DFT results

Hf2VPd4As4 (Pm) / r²SCAN / ω_p 1.62 eV / r.m.s. Fermi speed 2.50 ×10⁵ m/s / interconnect figure of merit ρλ 51.2 ×10⁻¹⁶ Ω m² / ω_p,min 1.20 eV / maximum Drude plasma frequency 1.84 eV / ρ_0λ along the best axis 39.9 ×10⁻¹⁶ Ω m²
VMnRh6 (P4/mmm) / r²SCAN / ω_p 4.43 eV / r.m.s. Fermi speed 3.45 ×10⁵ m/s / interconnect figure of merit ρλ 9.85 ×10⁻¹⁶ Ω m² / ω_p,min 3.47 eV / maximum Drude plasma frequency 4.84 eV / ρ_0λ along the best axis 8.32 ×10⁻¹⁶ Ω m²
pyrochlore Y2Rh2O7 / r²SCAN / ω_p 1.50 eV / r.m.s. Fermi speed 1.93 ×10⁵ m/s / interconnect figure of merit ρλ 43.9 ×10⁻¹⁶ Ω m² / transport spin polarization -100 %
NbCuAuZn (P4mm) / r²SCAN / ω_p 6.48 eV / r.m.s. Fermi speed 6.05 ×10⁵ m/s / interconnect figure of merit ρλ 7.88 ×10⁻¹⁶ Ω m² / ω_p,min 4.68 eV / maximum Drude plasma frequency 7.21 eV / ρ_0λ along the best axis 6.38 ×10⁻¹⁶ Ω m²
CuRuO4 (P21/c) / r²SCAN+U / ω_p 1.72 eV / r.m.s. Fermi speed 2.24 ×10⁵ m/s / interconnect figure of merit ρλ 44.0 ×10⁻¹⁶ Ω m² / ω_p,min 0.68 eV / maximum Drude plasma frequency 2.27 eV / ρ_0λ along the best axis 30.8 ×10⁻¹⁶ Ω m²
CeMg (P4/mmm) / r²SCAN / ω_p 2.86 eV / r.m.s. Fermi speed 3.08 ×10⁵ m/s / interconnect figure of merit ρλ 20.1 ×10⁻¹⁶ Ω m² / ω_p,min 2.76 eV / maximum Drude plasma frequency 3.05 eV / ρ_0λ along the best axis 19.9 ×10⁻¹⁶ Ω m²
InSn4Te5 (R-3m) / r²SCAN+rVV10 / ω_p 3.17 eV / r.m.s. Fermi speed 6.43 ×10⁵ m/s / interconnect figure of merit ρλ 35.5 ×10⁻¹⁶ Ω m² / ω_p,min 3.00 eV / maximum Drude plasma frequency 3.49 eV / ρ_0λ along the best axis 32.4 ×10⁻¹⁶ Ω m²
La6Ir3Au (P21/m) / r²SCAN / ω_p 1.79 eV / r.m.s. Fermi speed 2.49 ×10⁵ m/s / interconnect figure of merit ρλ 41.7 ×10⁻¹⁶ Ω m² / ω_p,min 1.59 eV / maximum Drude plasma frequency 2.01 eV / ρ_0λ along the best axis 34.0 ×10⁻¹⁶ Ω m²
Pt4B3 (C2/c) / r²SCAN / ω_p 4.63 eV / r.m.s. Fermi speed 6.49 ×10⁵ m/s / interconnect figure of merit ρλ 15.9 ×10⁻¹⁶ Ω m² / ω_p,min 3.25 eV / maximum Drude plasma frequency 5.28 eV / ρ_0λ along the best axis 13.0 ×10⁻¹⁶ Ω m²
La3Zn2Ga3 (Cmcm) / r²SCAN / ω_p 1.51 eV / r.m.s. Fermi speed 2.97 ×10⁵ m/s / interconnect figure of merit ρλ 69.7 ×10⁻¹⁶ Ω m² / ω_p,min 1.32 eV / maximum Drude plasma frequency 1.62 eV / ρ_0λ along the best axis 58.2 ×10⁻¹⁶ Ω m²
CrGa2Sb2 (Ibam) / r²SCAN / ω_p 1.16 eV / r.m.s. Fermi speed 3.23 ×10⁵ m/s / interconnect figure of merit ρλ 144 ×10⁻¹⁶ Ω m² / ω_p,min 0.84 eV / maximum Drude plasma frequency 1.35 eV / ρ_0λ along the best axis 107 ×10⁻¹⁶ Ω m²
Ba2Au4Sn3Ge (P-4m2) / r²SCAN / ω_p 4.38 eV / r.m.s. Fermi speed 6.68 ×10⁵ m/s / interconnect figure of merit ρλ 18.2 ×10⁻¹⁶ Ω m² / ω_p,min 2.94 eV / maximum Drude plasma frequency 4.95 eV / ρ_0λ along the best axis 14.1 ×10⁻¹⁶ Ω m²
Sr2Zn3Al4Sn (P-4m2) / r²SCAN / ω_p 4.43 eV / r.m.s. Fermi speed 7.66 ×10⁵ m/s / interconnect figure of merit ρλ 21.1 ×10⁻¹⁶ Ω m² / ω_p,min 2.09 eV / maximum Drude plasma frequency 5.22 eV / ρ_0λ along the best axis 15.8 ×10⁻¹⁶ Ω m²
Ba3Mg2Ag7 (R-3m) / r²SCAN / ω_p 3.31 eV / r.m.s. Fermi speed 5.17 ×10⁵ m/s / interconnect figure of merit ρλ 25.4 ×10⁻¹⁶ Ω m² / ω_p,min 3.09 eV / maximum Drude plasma frequency 3.41 eV / ρ_0λ along the best axis 24.9 ×10⁻¹⁶ Ω m²
Ca3Au7Si2 (P2/m) / r²SCAN / ω_p 4.28 eV / r.m.s. Fermi speed 6.81 ×10⁵ m/s / interconnect figure of merit ρλ 19.5 ×10⁻¹⁶ Ω m² / ω_p,min 3.42 eV / maximum Drude plasma frequency 4.73 eV / ρ_0λ along the best axis 16.3 ×10⁻¹⁶ Ω m²
CaPd5In7 (Imm2) / r²SCAN / ω_p 3.79 eV / r.m.s. Fermi speed 5.28 ×10⁵ m/s / interconnect figure of merit ρλ 19.3 ×10⁻¹⁶ Ω m² / ω_p,min 3.37 eV / maximum Drude plasma frequency 4.30 eV / ρ_0λ along the best axis 16.6 ×10⁻¹⁶ Ω m²
Ca2MgRuO6 (C2/m) / r²SCAN / ω_p 1.51 eV / r.m.s. Fermi speed 1.50 ×10⁵ m/s / interconnect figure of merit ρλ 34.8 ×10⁻¹⁶ Ω m² / ω_p,min 1.43 eV / maximum Drude plasma frequency 1.57 eV / ρ_0λ along the best axis 32.9 ×10⁻¹⁶ Ω m²
Y6Ge2SiSe3 (C2/m) / r²SCAN+rVV10 / ω_p 2.11 eV / r.m.s. Fermi speed 5.50 ×10⁵ m/s / interconnect figure of merit ρλ 63.6 ×10⁻¹⁶ Ω m² / ω_p,min 1.87 eV / maximum Drude plasma frequency 2.24 eV / ρ_0λ along the best axis 56.4 ×10⁻¹⁶ Ω m²
Ti4V2In5 (P2/m) / r²SCAN / ω_p 1.42 eV / r.m.s. Fermi speed 2.17 ×10⁵ m/s / interconnect figure of merit ρλ 57.5 ×10⁻¹⁶ Ω m² / ω_p,min 1.13 eV / maximum Drude plasma frequency 1.61 eV / ρ_0λ along the best axis 48.0 ×10⁻¹⁶ Ω m²
Ca2Ir2ZnIn3 (Cm) / r²SCAN / ω_p 4.22 eV / r.m.s. Fermi speed 5.52 ×10⁵ m/s / interconnect figure of merit ρλ 16.7 ×10⁻¹⁶ Ω m² / ω_p,min 2.26 eV / maximum Drude plasma frequency 4.99 eV / ρ_0λ along the best axis 11.5 ×10⁻¹⁶ Ω m²
Ba4SnTeI2 (P2/m) / r²SCAN+rVV10 / ω_p 0.47 eV / r.m.s. Fermi speed 1.90 ×10⁵ m/s / interconnect figure of merit ρλ 472 ×10⁻¹⁶ Ω m² / ω_p,min 0.37 eV / maximum Drude plasma frequency 0.60 eV / ρ_0λ along the best axis 276 ×10⁻¹⁶ Ω m²
Sr3Zn3Al (C2/m) / r²SCAN / ω_p 2.95 eV / r.m.s. Fermi speed 3.85 ×10⁵ m/s / interconnect figure of merit ρλ 23.9 ×10⁻¹⁶ Ω m² / ω_p,min 1.78 eV / maximum Drude plasma frequency 3.74 eV / ρ_0λ along the best axis 15.4 ×10⁻¹⁶ Ω m²
HfNb2Mn (Immm) / r²SCAN / ω_p 5.00 eV / r.m.s. Fermi speed 4.78 ×10⁵ m/s / interconnect figure of merit ρλ 10.0 ×10⁻¹⁶ Ω m² / ω_p,min 4.24 eV / maximum Drude plasma frequency 5.75 eV / ρ_0λ along the best axis 7.50 ×10⁻¹⁶ Ω m²
Ni5Pt7 (Cmmm) / r²SCAN / ω_p 4.50 eV / r.m.s. Fermi speed 3.35 ×10⁵ m/s / interconnect figure of merit ρλ 10.1 ×10⁻¹⁶ Ω m² / ω_p,min 4.13 eV / maximum Drude plasma frequency 5.00 eV / ρ_0λ along the best axis 8.66 ×10⁻¹⁶ Ω m²